{"formula": "LuZrF₇", "sg": "P2₁", "xc": "r2SCAN shifted to the HSE06 gap", "refractive index at long wavelengths": 1.49, "electronic permittivity": 2.21, "refractive index at 589 nm": 1.49, "birefringence at long wavelengths": 0.013, "birefringence at 589 nm": 0.014, "Abbe number": 87}
{"formula": "ordered ZrAuAl₀.₇₅Ga₀.₂₅", "sg": "P4̄3m", "xc": "HSE", "mean electron effective mass [m_e]": 0.34}
{"formula": "B5N3PAs", "sg": "Imm2", "xc": "r²SCAN", "lowest optical phonon at the zone centre (negative if imaginary) [cm⁻¹]": 182.4}
{"formula": "G-La2Si2O7", "sg": "P21/c", "case": "at 300 K", "xc": "r²SCAN", "median free path (heat carriers) [nm]": 10, "median speed (heat carriers) [km/s]": 2.3, "median lifetime (heat carriers) [ps]": 4.0}
{"formula": "amorphous 32.5La₂O₃-25.6Al₂O₃-29.1HfO₂-12.8Nb₂O₅ (mol%)", "xc": "r2SCAN+rVV10", "remark": "a learned potential made the glass", "density [g/cm³]": 5.897, "Young's modulus [GPa]": 97.1, "mean coordination of the cations": 6.07, "mean bond length [Å]": 2.209, "formation energy [eV/atom]": -3.49}
{"formula": "CoAl6Ge2", "sg": "P-6", "xc": "r²SCAN", "volume [Å³/atom]": 16}
{"formula": "BaLa₂In₂Se₇", "sg": "Pbam", "case": "based on the r²SCAN-rVV10 crystal structure", "xc": "G0W0@r2SCAN, plus r2SCAN's shift by spin-orbit coupling", "calculated band gap [eV]": 1.8}
{"formula": "CsNaAg2Te2", "sg": "P-3m1", "xc": "r²SCAN", "hole mass (harmonic mean over directions) [m_e]": 0.213}
{"formula": "Sr3NiAu", "sg": "C2/m", "case": "(010) surface, 8.2 Å film", "xc": "HSE", "calculated band gap [eV]": 0.0}
{"formula": "AuSi₄Sb₂", "sg": "C2/m", "case": "(001) in-plane biaxial strain of +2%, no out-of-plane cell relaxation", "xc": "HISS", "calculated band gap [eV]": 0.0}
{"formula": "Cs₂VH₄F₁₀", "sg": "P2₁/c", "xc": "r2SCAN+U shifted to the HSE06 gap", "onset of direct absorption at 1 per μm [eV]": 6.21, "calculated onset above band gap [eV]": 2.65, "onset of direct absorption at 10 per μm [eV]": 6.54, "direct absorption at 589 nm [per μm]": 0.00, "efficiency of an ideal solar cell 0.5 μm thick by direct absorption [%]": 0.0}
{"formula": "CsNbN2", "sg": "Fd-3m", "case": "electrons", "xc": "HSE06+SOC", "highest power factor over relaxation time (300 K) [×10¹⁰ W/(m K² s)]": 5.2, "highest power factor over relaxation time (600 K) [×10¹⁰ W/(m K² s)]": 20, "highest power factor over relaxation time (900 K) [×10¹⁰ W/(m K² s)]": 45}
{"formula": "YbZn2(PO4)2", "sg": "P-1", "xc": "r²SCAN", "net magnetic moment [μB/atom]": 0.0}
{"formula": "thallium dodecahydro-closo-dodecaborate (Tl₂B₁₂H₁₂)", "sg": "Fm3̄", "xc": "HSE", "electronic permittivity": 3.10, "refractive index": 1.76, "birefringence": 0.000, "reflectance below the gap": 0.076, "electronic polarisability [Å³ per formula unit]": 30.1}
{"formula": "TaNb₂O₆", "sg": "P4₂/mnm", "xc": "GGA-PBEsol", "calculated band gap [eV]": 0.0}
{"formula": "CuCoIrO₆", "sg": "P1̄", "xc": "r2SCAN+U", "field gradient Vzz (Co) [×10²¹ V/m²]": 2.08, "field gradient's asymmetry (Co)": 0.55, "quadrupole coupling size (Co) [MHz]": 21.1, "highest NQR line (Co) [MHz]": 4.39}
{"formula": "Zn₄HfGeO₈", "sg": "C2/m", "xc": "r²SCAN", "volume [Å³/atom]": 11}
{"formula": "BeZn₂Se₂Te", "sg": "P3m1", "case": "(101̄0) in-plane biaxial strain of +2.25%, no out-of-plane cell relaxation", "xc": "HSE", "calculated smallest direct gap [eV]": 1.403, "hole mass (harmonic mean over directions) [m_e]": 0.338, "energy relative to the unstrained cell [meV/atom]": 9.880, "mean in-plane stress, positive in tension [GPa]": 3.037}
{"formula": "Ag₂OF₃", "sg": "P1̄", "xc": "r2SCAN+rVV10", "bulk over shear modulus": 3.09, "longitudinal sound speed [km/s]": 3.62, "transverse sound speed [km/s]": 1.72, "mean sound speed [km/s]": 1.94, "Debye temperature [K]": 241, "minimum lattice thermal conductivity [W/(m K)]": 0.68}
{"formula": "calcium selenate (CaSeO₄)", "sg": "Cmce", "xc": "r²SCAN", "electronic permittivity": 2.84, "ionic permittivity": 4.45, "refractive index": 1.68, "birefringence": 0.079, "reflectance below the gap": 0.065, "electronic polarisability [Å³ per formula unit]": 7.51}
{"formula": "face-centered cubic Au(111) with a tetragonal VNi₃(112) overlayer", "xc": "r2SCAN+rVV10", "work of separation [J/m²]": 3.35, "shortest distance across [Å]": 2.48, "contact potential [eV]": -0.164}
{"formula": "Y₂CoCuC", "sg": "P4/mmm", "xc": "r²SCAN", "nearest neighbours (Co–C) [Å]": 1.79, "nearest neighbours (Y–C) [Å]": 2.47, "nearest neighbours (Y–Cu) [Å]": 3.05}
{"formula": "ordered Mg₀.₇₅Zn₀.₂₅Se₀.₅Te₀.₅", "sg": "C2", "xc": "GGA-PBEsol", "volume [Å³/atom]": 28}
{"formula": "ordered In₀.₂₅Ga₀.₅Al₀.₂₅P₀.₇₅Sb₀.₂₅", "sg": "Cm", "xc": "HSE", "volume [Å³/atom]": 24}
{"formula": "YW₂Si₂C", "sg": "P4/mmm", "xc": "r²SCAN", "formation energy [eV/atom]": -0.4}
{"formula": "FePt₂Cu", "sg": "P4/mmm", "xc": "r²SCAN", "volume [Å³/atom]": 14}
{"formula": "BaCa2LaRh", "sg": "P4/mmm", "xc": "r²SCAN", "electrons outside the atoms per formula unit": 0.29}
{"formula": "Ba₅Ti₂N₆(100) surface", "sg": "P1̄", "case": "Ba-terminated, with Ba beneath", "xc": "r²SCAN", "surface energy [J/m2]": 0.6}
{"formula": "FeSc₇Cl₁₂", "sg": "R3̄", "xc": "r²SCAN", "mean Bader basin volume (Fe) [Å³]": 25.9, "mean Bader basin volume (Sc) [Å³]": 11.2, "mean Bader basin volume (Cl) [Å³]": 30.1}
{"formula": "CuFeInO₄", "sg": "P2/m", "xc": "r2SCAN+U+rVV10", "bulk modulus [GPa]": 176}
{"formula": "PtIn₆Ga₂O₈", "sg": "Fm3̄m", "xc": "r²SCAN", "formation energy [eV/atom]": -1.7}
{"formula": "cubic KHgF₃(100) with a rhombohedral Ti₈C₅(0001) overlayer", "xc": "r2SCAN+rVV10", "shortest distance across [Å]": 2.10, "interface dipole [eV]": 0.57}